Computed values

According to Boltzmann equation in PET-MAD, on a structure that the potential relaxed and DFT didn't, orthorhombic HfHgTeO$_6$ (Pna2$_1$, no. 33) (temperature: 300) has a mean lattice thermal conductivity κ$_L$ at room temperature (BTE, machine learning potential) of 2.11 W/m-K, an average lattice thermal conductivity without isotope scattering at room temperature from the Boltzmann transport equation with a machine-learned interatomic potential of 2.12 W/m-K, a mean frequency-normalised phonon linewidth at room temperature from MLIP-based Boltzmann transport of 2.48 %, a fractional contribution of the wave-like channel to κ$_{ph}$ at room temperature from the BTE using a machine-learning potential (MLP) of 17.84 %, a relative contribution of four-phonon processes to the scattering of heat-carrying modes at room temperature, from the Boltzmann transport equation with a machine-learned potential of 7.7 % and a MFP below which phonons contribute 50% of κ$_{lat}$ at room temperature (ML potential, BTE) of 6.1 nm.
According to HISS+SOC, hexagonal Ga$_2$Au$_2$Sb(0001) surface (P6$_3$/mmc, no. 194) (12.8 Å film) has a near-Fermi-level density of states (DOS, window half-width ≈ 0.2 eV) of 0.264 states/eV per atom.